Simulation summary

hexagonal Hf$_2$CAs (space group P6$_3$/mmc) by r2SCAN -> unit-cell volume 126.7 Å³, number of formula units Z 2, volume per atom 15.84 Å³
Ni3Si (space group Pm-3m) by PBEsol -> unit-cell volume 41.44 Å³, number of atoms in the cell 4, volume per atom 10.36 Å³
tetragonal scheelite BiVO$_4$ by MS2 -> unit-cell volume (Z = 4) 303.1 Å³, volume per atom 12.63 Å³
monoclinic Co$_2$Pt$_2$CuRu$_2$ (space group Pm) by SevenNet-l3i5 (machine-learned potential) -> unit-cell volume (Z = 2) 189.2 Å³, volume per atom 13.51 Å³
CaCr2O4 (space group Fd-3m) by PBEsol -> unit-cell volume 646.6 Å³, number of formula units Z 8, volume per atom 11.55 Å³
monoclinic In$_2$Zr$_2$Se$_3$S$_3$ (space group Pm) by PBEsol -> unit-cell volume 231.0 Å³, number of atoms in the cell 10
Li2Si2O5 (space group Aea2) by r2SCAN -> unit-cell volume 394.9 Å³, number of atoms in the cell 36, volume per atom 10.97 Å³
orthorhombic V$_5$Ge (space group Cmmm) by PBEsol -> unit-cell volume (Z = 2) 156.5 Å³, volume per atom 13.04 Å³